compound & space group & functional & bulk modulus B [GPa] \\
\hline
WMo2NiB3 & Cmcm & LDA & 348 \\